Computed values

Compound & Symmetry & Theory & Result \\
\hline
ZrNi6Si4 & P-6m2 & vdW-DF3-opt2 & conventional cell volume (11 atoms) 133.8 Å³ \\
face-centered cubic Ag & - & PET-OMat-S (machine-learned potential) & cell volume V 71.45 Å³; number of atoms in the cell 4; volume per atom 17.86 Å³ \\
ZnGeN$_{2}$ & R$\bar{3}$m & PBE+D3(BJ) & unit cell volume (hexagonal axes, 12 atoms) 116.4 Å³ \\
SnSiO$_{4}$ & P2$_{1}$/c & r2SCAN meta-GGA & cell volume V 108.8 Å³; number of formula units Z 2 \\
TiAgAl$_{2}$ & I$\bar{4}$m2 & DFT (PBE) & conventional cell volume 132.3 Å³; number of atoms in the cell 8 \\
rock-salt ScSe & - & r²SCAN+rVV10 & unit cell volume (8 atoms) 161.0 Å³; volume per atom 20.12 Å³ \\
InAuAgSb & P3m1 & PET-OMat-S (machine-learned potential) & unit cell volume (4 atoms) 95.61 Å³; volume per atom 23.90 Å³ \\
Nb$_{3}$VS$_{10}$ & Pm & r²SCAN+D3(BJ)+SOC & volume of the conventional unit cell 377.4 Å³; number of atoms in the cell 14 \\
Sc$_{3}$HfAg$_{4}$ & P4/mmm & r²SCAN+SOC & cell volume V (Z = 1) 158.4 Å³; volume per atom 19.80 Å³ \\
La$_{4}$Au$_{3}$Li & Pmm2 & DFT (PBEsol) & unit cell volume (Z = 1) 213.9 Å³ \\
t-ZrO$_{2}$ & - & r2SCAN meta-GGA & cell volume 67.81 Å³; number of atoms in the cell 6 \\
cubic CsSnCl3 & Pm-3m & DFT-LDA & unit cell volume 158.8 Å³; number of atoms in the cell 5; volume per atom 31.75 Å³ \\
Sc2MoSi5 & I4mm & r2SCAN meta-GGA & conventional cell volume 243.4 Å³; number of formula units Z 2 \\
GeI$_{2}$Cl$_{2}$ & C2/c & r²SCAN+rVV10 & unit cell volume 724.0 Å³; number of atoms in the cell 20; volume per atom 36.20 Å³ \\
Co$_{2}$FeGa & Fm$\bar{3}$m & MACE-MPA-0 (a learned potential that was trained on PBE), at its own relaxed structure and not DFT's & conventional cell volume 188.8 Å³; number of formula units Z 4 \\
Sr2CoO3F & P-1 & r2SCAN meta-GGA & cell volume V 383.3 Å³; number of atoms in the cell 28 \\